Q: What does r2SCAN meta-GGA give for Mo2Co3Al in Cmmm (at 6 GPa)?
A: The calculated band gap is 0.00 eV.

Q: What does r2SCAN meta-GGA give for LuNiAl4 in Cmcm?
A: The shear modulus is 66.7 GPa, the Young's modulus is 165 GPa, the Poisson ratio is 0.24, the density is 5.73 g/cm³, the hydrostatic bulk modulus is 104 GPa and the universal anisotropy index is 0.43.

Q: What does r2SCAN meta-GGA give for La2IrCu in P4/mmm?
A: The wavelength (dip in reflectance) is 700 nm and the reflectance (dip in reflectance) is 45 %.

Q: What does r²SCAN+rVV10 give for the Pd(111)/ThO2(110) (fluorite type) interface?
A: The spacing is 2.27 Å.

Task: estimate the r²SCAN+rVV10 result for the CoAl(110)/hexagonal GaN(11-20) interface (remark: this method failed a lab check: work of separation).
Answer: work of separation 2.06 J/m²

Q: What does DFT-LDA give for a neutral Hf vacancy (VHf) (site 2 of 2) in Hf4ZrSe10 in C2/m (45-atom cell, from the pure elements) (remark: doubtful: it includes the strain energy of another functional's geometry)?
A: The formation energy is 6.83 eV.

Task: estimate the MACE-MPA-0+D3(BJ) (machine-learned potential) result for MoN2 in P-6m2 (+0.75% biaxial strain in the (0001) plane).
Answer: volume 9.4 Å³ per atom

Q: What does r²SCAN+rVV10 give for Rb2PdBr4 in P4/mmm?
A: The formation energy is -1.33 eV per atom.

Task: estimate the r2SCAN meta-GGA result for MoMnNi2 in I4/mmm.
Answer: net magnetic moment 0.00 μB per atom

Task: estimate the r²SCAN+U result for Na2NiTeO6 in P-31c.
Answer: energy above hull 10 meV/atom, density 4.71 g/cm³ and formation energy with spin-orbit coupling -1.411 eV/atom

Task: estimate the r²SCAN+rVV10 result for In3AsTe3 in Cm (at 600 K).
Answer: lattice thermal conductivity (a) 0.83 W/(m K), lattice thermal conductivity (b) 1.4 W/(m K) and lattice thermal conductivity (c) 0.82 W/(m K)

Q: What does HSE12 give for Na4AgI5 in R-3m?
A: The mean electron effective mass is 0.28 electron masses.

Q: What does DFT (PBEsol) give for K2CaSn2S4 in C2/m (+3.6% biaxial strain in the (100) plane, other dimensions held)?
A: The lowest optical phonon at the zone centre (negative if imaginary) is 41.54 cm⁻¹.

Q: What does DFT (PBEsol) give for GeSnO3 in Pm-3m?
A: The onset of strong absorption (10 per μm) is 2.954 eV, the reflectance at 589 nm is 26.26 %, the extinction coefficient at 589 nm is 0.000, the refractive index at 193 nm is 0.841 and the extinction coefficient at 193 nm is 1.344.

Task: estimate the optB86b-vdW result for CoPtGe in F-43m.
Answer: lowest optical phonon at the zone centre (negative if imaginary) 196.4 cm⁻¹

Task: estimate the HSE06 hybrid DFT result for KYCu2O4 in P4/mmm.
Answer: calculated least direct gap 3.11 eV

Task: estimate the DFT (PBEsol) result for ZrSnTe in P4/nmm.
Answer: density of states within about 0.2 eV of the Fermi level 0.262 states/eV per atom, shear modulus (Hill average) 59.67 GPa, Young's modulus (Hill average) 147.6 GPa, elastic constant C11 153.3 GPa, elastic constant C12 76.30 GPa and elastic constant C13 48.69 GPa

Task: estimate the r²SCAN+rVV10 result for CsPbCl5 in Immm.
Answer: energy above hull 81 meV/atom, cohesive energy 2.84 eV/atom, density 3.95 g/cm³ and formation energy with spin-orbit coupling -1.317 eV/atom

Task: estimate the r²SCAN+rVV10 result for Al–Ti–O glass (29.9 at.% Al, 8.4 at.% Ti and 61.7 at.% O) (remark: a learned potential made the glass; this method failed its lab check; its conductivities tend to be low).
Answer: Allen-Feldman thermal conductivity (600 K) 1.75 W/(m K)

Task: estimate the r2SCAN meta-GGA result for WTe3O12 in P2.
Answer: volume 13.3 Å³ per atom

Q: What does r2SCAN meta-GGA give for ZrCu3Al2 in P6/mmm?
A: The electrons per atom (filled shells, Zr 4d) is 3.2, the band centre from the Fermi level (filled shells, Zr 4d) is -1.73 eV, the electrons per atom (filled shells, Cu 3d) is 9.7, the band centre from the Fermi level (filled shells, Cu 3d) is -3.48 eV, the electrons per atom (filled shells, Al 3p) is 2.6 and the band centre from the Fermi level (filled shells, Al 3p) is -3.47 eV.

Task: estimate the r²SCAN+rVV10 result for P4/nmm SrHCl(001) on Fm-3m BaS(100).
Answer: work of separation 0.242 J/m², shortest distance across 3.50 Å and interface dipole 0.340 eV

Task: estimate the r2SCAN meta-GGA result for La4Ag2O in I4/mmm.
Answer: volume 27.6 Å³ per atom

Q: What does r²SCAN+U give for CeInGa2I6 in R3?
A: The site moments (Ce) is 1.03 μB.

Q: What does DFT (PBEsol) give for Co3Ga2SnGe in C2/c (remark: doubtful: it relaxed to a cell whose proportions differ from the given one's by over 8%)?
A: The volume is 13.8 Å³ per atom.

Q: What does r²SCANh give for Ca2ZnMn2(CN2)5 in C2/m?
A: The formation energy is -0.56 eV per atom.

Task: estimate the DFT (PBEsol) result for Nb2VCr2N5 in R3m.
Answer: formation energy -0.93 eV per atom

Q: What does HSE06 hybrid DFT give for La5MgIr3O16 in P-1?
A: The sizes of the largest moments within atomic spheres (Ir) is 0.84 μB and the sizes of the largest moments within atomic spheres (O) is 0.25 μB.

Task: estimate the r2SCAN meta-GGA result for MgGa4S7 in Pmn21.
Answer: elastic constant (C11) 73.9 GPa, elastic constant (C12) 14.4 GPa, elastic constant (C13) 12.4 GPa, elastic constant (C22) 67.3 GPa, elastic constant (C23) 1.7 GPa and elastic constant (C33) 62.0 GPa

Q: What does r2SCAN meta-GGA give for MnRh3Ga2 in P-3m1?
A: The log moment slope with log volume is 0.31 and the hydrostatic bulk modulus is 202 GPa.

Q: What does r2SCAN meta-GGA give for the XPS Cd 3d signal of Cd4TeSe3 in P-43m (reference: cadmium, in space group 194)?
A: The binding energy from the valence band top is 404.37 eV, the binding energy shift is -0.83 eV, the initial state part of the shift is -1.77 eV and the screening part of the shift is 0.94 eV.

Q: What does r²SCAN+rVV10 with HSE06 band edges give for N on Bi's site in Sr3BiN in Pm-3m (in the growth that favours it most)?
A: The formation energy with Fermi level in mid gap is 2.31 eV.